Computed values

## Y6MgIn5 [Cmmm, orthorhombic]
r²SCAN results
absorptive part of the interband relative permittivity at 0.5 eV: 15
absorptive part of the interband relative permittivity at 0.75 eV: 15
absorptive part of the interband relative permittivity at 1 eV: 27
absorptive part of the interband relative permittivity at 1.25 eV: 38
absorptive part of the interband relative permittivity at 1.5 eV: 38
absorptive part of the interband relative permittivity at 2 eV: 24

## La2Cu2Ag [Cmmm, orthorhombic]
r²SCAN results
absorptive part of the interband relative permittivity at 0.5 eV: 74
absorptive part of the interband relative permittivity at 0.75 eV: 66
absorptive part of the interband relative permittivity at 1 eV: 46
absorptive part of the interband relative permittivity at 1.25 eV: 36
absorptive part of the interband relative permittivity at 1.5 eV: 19
absorptive part of the interband relative permittivity at 2 eV: 9.1

## Zr2Al4C5 [R-3m]
r²SCAN results
absorptive part of the interband relative permittivity at 3 eV: 4.5
absorptive part of the interband relative permittivity at 5 eV: 7.6

## Mg4Pt2Ag3 [C2/m, monoclinic]
r²SCAN results
absorptive part of the interband relative permittivity at 3 eV: 7.6
absorptive part of the interband relative permittivity at 5 eV: 3.3

## TiSiS [P4/nmm, tetragonal]
r²SCAN results
absorptive part of the interband relative permittivity at 3 eV: 18
absorptive part of the interband relative permittivity at 5 eV: 11

## YIn3Te4 [R-3m, rhombohedral]
r2SCAN+rVV10 results
absorptive part of the interband relative permittivity at 0.5 eV: 6.5
absorptive part of the interband relative permittivity at 0.75 eV: 16
absorptive part of the interband relative permittivity at 1 eV: 17
absorptive part of the interband relative permittivity at 1.25 eV: 11
absorptive part of the interband relative permittivity at 1.5 eV: 10
absorptive part of the interband relative permittivity at 2 eV: 7.9

## Zn3Sb2 [P-42_1m, tetragonal]
r²SCAN results
absorptive part of the interband relative permittivity at 3 eV: 25
absorptive part of the interband relative permittivity at 5 eV: 8.6

## ordered LaPt2As0.5P1.5 [P-4m2, tetragonal]
r²SCAN results
absorptive part of the interband relative permittivity at 3 eV: 13
absorptive part of the interband relative permittivity at 5 eV: 8.4